Simulation summary

Mn2RuAl3 (space group Pmma)
functional: DFT-r2SCAN
net spin moment: 0.00 Bohr magnetons per atom

BaCa6V4O17 (space group R-3m)
functional: DFT-r2SCAN
convex hull distance ΔE_hull: 0.0 meV per atom
cohesive energy (E_coh): 6.04 eV atom⁻¹
ρ: 3.58 g/cm^3

rhombohedral GeTe (11-20) on a rhombohedral KNdTe2 (10-11) substrate
functional: r²SCAN+rVV10
ideal work of separation (W_sep): 0.28 J/m2
d_min (film–substrate): 2.82 Å
interfacial dipole: 1.04 eV

Y2O2Se (space group I4/mmm)
functional: DFT-HSE06
computed minimum vertical gap between the valence and conduction bands: 3.46 eV
computed band gap with SOC: 2.96 eV

Nb2PtAu (space group Cmmm)
functional: OFR2
heat of formation: -0.40 eV atom⁻¹

KTcF5 (space group C2/c)
functional: DFT-r2SCAN
hole eff. mass (a direction): 20 m_0
m*h,b: 30 m_0

Ba6RhAg2As (space group P21/c)
functional: DFT-r2SCAN
convex hull distance ΔE_hull: 95 meV per atom
cohesive energy (E_coh): 3.06 eV atom⁻¹
ρ: 4.86 g/cm^3

MgMn2O4 (space group Imma), 600 K
functional: r²SCAN+U
intragrain lattice thermal conductivity along a for a grain size of 100 nm: 7.1 W/m-K
b-axis lattice thermal conductivity of a single 100 nm grain: 5.5 W/m-K
κL along c in a single 100 nm grain: 5.5 W/m-K

La3SnO (space group Imm2)
functional: r²SCAN+rVV10
Sn 5p orbital occupancy per atom: 2.9
DOS-weighted average of E − EF over occupied Sn 5p states: -1.75 eV
O 2p orbital occupancy per atom: 4.7
DOS-weighted average of E − EF over occupied O 2p states: -5.17 eV

RuNiIr (space group I4mm)
functional: rev-vdW-DF2
D(E) averaged from about 0.2 eV below to about 0.2 eV above EF: 1.346 states/eV per atom
Fermi-surface average of vF: 3.543 10⁵ m/s

Pb5SnS5Se (space group P3m1), ε_biax = +3.6% in the (0001) plane
functional: AM05
atomic volume: 26.7 A^3/atom

LaRu2PN (space group Cmcm)
functional: DFT-r2SCAN
magnitude of e²qQ/h at the Ru site: 60.6 MHz
highest-frequency Ru NQR line: 16.8 MHz
EFG Vzz (P): -0.51 ×10²¹ V/m²
EFG asymmetry parameter η at the P site: 0.58
EFG Vzz (N): 0.46 ×10²¹ V/m²
EFG asymmetry parameter η at the N site: 0.67

V3AlB4 (space group Pmmm)
functional: DFT-r2SCAN
second-order elastic constant C44: 188 GPa
second-order elastic constant C55: 182 GPa
second-order elastic constant C66: 234 GPa

RbRh5S8 (space group C2/m)
functional: r²SCAN+SOC
SOC-induced valence-band spin splitting: 0.00 meV
spin-splitting coefficient αVB: 0.00 eV Å
CB spin splitting: 0.00 meV
linear spin-splitting coefficient of the conduction band: 0.00 eV Å

SrSn(PO4)2 (space group C2/c)
functional: DFT-r2SCAN
frequency of the most intense IR-active phonon: 950 cm^-1
maximum IR mode intensity: 2194 km/mol
combined IR intensity of all vibrational modes: 8349 km/mol
highest infrared-active longitudinal optical mode frequency: 1213 cm^-1

YPtZn2Ga (space group Imm2)
functional: DFT-r2SCAN
DOS at EF with SOC: 0.47 per eV per atom

BaSrIn2 (space group Fm-3m)
functional: DFT-r2SCAN
L* (CIELAB colour): 83
a* value: -3
b* (CIELAB color): -2
metric chroma C*ab: 4

Ag2FeInO4 (space group P-3m1)
functional: DFT-HSE06
computed minimum vertical gap between the valence and conduction bands: 2.13 eV

TaSiAs (space group P4/nmm)
functional: HSE06+SOC
σ/τ (undoped, 300 K): 110 ×10¹⁸ per Ω m s
σ/τ (undoped, 600 K): 120 ×10¹⁸ per Ω m s
σ/τ (undoped, 900 K): 130 ×10¹⁸ per Ω m s

RbSrCrCl6 (space group P-31c)
functional: r²SCAN+U+rVV10
effective mass of electrons: 28.00 m_0

Fe7Co (space group P4/mmm)
functional: DFT-r2SCAN
atomic volume: 11.6 A^3/atom

ZnCdSn2O6 (space group R32)
functional: DFT (LDA)
computed electronic band gap: 0.96 eV

Zn0.378Mg0.622Se (space group F-43m), random alloy
functional: DFT-HSE06
computed electronic band gap: 3.12 eV

B5SbAs4 (space group R3m)
functional: r²SCAN-L
atomic volume: 14.7 A^3/atom

Ti2CoPt (space group P4/mmm)
functional: DFT-r2SCAN
average atomic basin volume of titanium from Bader analysis: 9.9 Å³
average atomic basin volume of cobalt from Bader analysis: 16.6 Å³
average atomic basin volume of platinum from Bader analysis: 21.3 Å³

PuGe3 (space group Pm-3m)
functional: HSEsol
remark: not the ground state
net spin moment: 0.00 Bohr magnetons per atom

GaTi4Se4S4 (space group F-43m)
functional: DFT-r2SCAN
mean Bader effective charge QB of Ga: 1.10 e
mean Bader effective charge QB of Ti: 1.71 e
mean Bader effective charge QB of Se: -0.94 e
mean Bader effective charge QB of S: -1.05 e

PdP4F12 (space group I-43m)
functional: r²SCAN+rVV10
ρ: 2.91 g/cm^3
E_compound − E_competing phases: 13 meV per atom
cohesive energy (E_coh): 4.18 eV atom⁻¹

Ti3NbCo (space group C2/m)
functional: DFT-r2SCAN
PDOS(EF) of titanium 3d orbitals per eV per atom of Ti: 1.03
PDOS(EF) of niobium 4d orbitals per eV per atom of Nb: 0.82
PDOS(EF) of cobalt 3d orbitals per eV per atom of Co: 0.32

KNbS3 (space group Amm2)
functional: DFT-r2SCAN
remark: doubtful: it relaxed to a cell whose proportions differ from the given one's by over 8%
lowest zone-centre optic mode frequency (negative when imaginary): 60.64 cm^-1

NaLi2Sc3S6 (space group C2/m)
functional: r²SCAN shifted to the HSE06 gap
n (λ = 589 nm, E at 35° to c): 2.42
nb(589 nm): 2.63
refractive index at 589 nm in a direction 49° from the a axis: 2.63

Cs3Cd2MnBr9 (space group P-3m1)
functional: r²SCAN+U+rVV10
m* of holes parallel to the (001) plane: 0.67 m_0
c-axis hole effective mass: 0.73 m_0